HSE06 hybrid DFT gives TaPSe [No. 71] a computed bandgap of 0.00 eV.
r²SCAN+rVV10 gives C6H4Cl2N2NiS [No. 51] a magnetization M of 0.00 μ_B/atom.
r2SCAN meta-GGA predicts that CaCuPN [No. 129] has a formation enthalpy of -0.86 eV per atom.
r2SCAN meta-GGA predicts that Sc6FeCu5 [Immm] has a d ln M/d ln V of 2.71 and a bulk modulus (K) of 92.5 GPa.
r2SCAN meta-GGA gives EuOsO4 [No. 2] a magnetization M of 1.00 μ_B/atom.
GGA-PBEsol predicts that the (11-20) surface of MgIn6Sn2 [No. 164] (5.2 Å thick film) has a computed bandgap of 0.00 eV.
r²SCAN+U gives Li4CeCu3F12 [No. 204] a density of states at the Fermi level of 0.76 per eV per atom.
SevenNet-l3i5 (machine-learned potential) predicts that Ti2CoGa [F-43m] (remark: without LO-TO splitting) has a top zone-centre optical mode of 239 cm⁻¹.
r2SCAN meta-GGA gives Eu2H2ICl [P4mm] a magnitude of the spin contribution to the europium magnetic moment in the presence of SOC of 6.68 Bohr magnetons and a net spin magnetisation including spin-orbit coupling of 13.96 μB per formula unit.
r2SCAN meta-GGA predicts that K2ZrF6 [No. 15] has an EFG V_zz (K) of -1.25 ×10²¹ V/m², a K quadrupolar asymmetry parameter η_Q of 0.20, an abs(C_Q) for K of 1.82 MHz, a highest NQR transition frequency for K of 0.919 MHz, an EFG V_zz (Zr) of 10.6 ×10²¹ V/m² and a Zr quadrupolar asymmetry parameter η_Q of 0.86.
r²SCAN+rVV10 gives Li11Sr3 [Immm] a G-modulus of 7 GPa and an elastic modulus of 17 GPa.
r2SCAN meta-GGA predicts that Cu2InSn [No. 25] has an ω_p of 6.04 eV, an rms Fermi velocity ⟨v_F²⟩^(1/2) of 8.50 ×10⁵ m/s, a product of electrical resistivity ρ and carrier mean free path λ of 12.5 ×10⁻¹⁶ Ω m², a min. plasma freq. of 5.64 eV, a largest principal plasma frequency of 6.26 eV and a product of resistivity and electron mean free path along the most favourable axis of 12.0 ×10⁻¹⁶ Ω m².
r²SCAN+D3(BJ)-ATM gives BaPdGe3 [No. 107] (-1% strain applied along the [110] axis) a density of states within about 0.2 eV of the Fermi energy of 0.375 states/eV per atom, an energy relative to the unstrained structure of 0.708 meV atom⁻¹ and a uniaxial stress (tension positive) of -0.966 GPa.
TM predicts that the (110) surface of Pd3Se [No. 82] (14.3 Å thick film) (remark: doubtful: it includes the strain energy of another functional's geometry) has a surface energy of 1.56 J m-2.
r2SCAN meta-GGA gives Ca4EuO(BO3)3 [No. 8] an atomic volume of 12.6 Å3/atom.
r²SCAN+rVV10 predicts that La2TeS2 [No. 164] has a B/G ratio of 2.34, a speed of sound (longitudinal) of 4.23 km s⁻¹, a v_t of 2.21 km s⁻¹, an average sound velocity of 2.47 km s⁻¹, a Debye temperature (Θ_D) of 236 K and a κ_min of 0.50 W m⁻¹ K⁻¹.
r2SCAN meta-GGA gives Ti4Ta2Nb2Mo [No. 2] (remark: metallic, and in good metals electrons carry most of the heat) a B/G ratio of 3.19, a speed of sound (longitudinal) of 4.98 km s⁻¹, a v_t of 2.34 km s⁻¹, an average sound velocity of 2.64 km s⁻¹, a Debye temperature (Θ_D) of 303 K and a κ_min of 0.80 W m⁻¹ K⁻¹.
r2SCAN meta-GGA gives AgPd2S3 [No. 164] an EFG V_zz (Ag) of -2.39 ×10²¹ V/m², an Ag quadrupolar asymmetry parameter η_Q of 0.00, an EFG V_zz (S) of 4.85 ×10²¹ V/m², a S quadrupolar asymmetry parameter η_Q of 0.99, an abs(C_Q) for S of 8.14 MHz and a highest NQR transition frequency for S of 4.69 MHz.
r²SCAN + SOC gives valence-band holes in InAl4Sb5 [No. 44] a S (600 K, doping 1e+18 cm⁻³) of 522 μV/K, a S (600 K, doping 1e+19 cm⁻³) of 328 μV/K, a S (600 K, doping 1e+20 cm⁻³) of 156 μV/K and a S (600 K, doping 1e+21 cm⁻³) of 49 μV/K.
GGA-PBEsol gives the neutral V_Sn defect (site 1 of 6) in Sn6GeSi3 [No. 160] (calculated in a cell of 30 atoms) (remark: doubtful: it relaxed to a cell whose proportions differ from the given one's by over 8%) a density of states within about 0.4 eV of the Fermi energy of 0.268 states/eV per atom.
r2SCAN meta-GGA predicts that CaGd2O4 [Fd-3m] has a magnetization M of 0.00 μ_B/atom.
r2SCAN meta-GGA predicts that Ti2MnIr2AuAl2 [No. 115] has a volume-normalised absorption cross-section of a small spherical particle in water over 400–700 nm of 9.1 μm²/μm³ and a volume-normalised absorption cross-section of a small spherical particle in water over 700–1350 nm of 4.4 μm²/μm³.
r2SCAN meta-GGA predicts that Na3AgO2 [No. 72] has a formation enthalpy of -1.16 eV per atom.
PET-OMat-S (machine-learned potential) predicts that the (100) surface of Pb4S2SeTe [No. 12] (7.0 Å thick film) has a surface energy of 0.54 J m-2.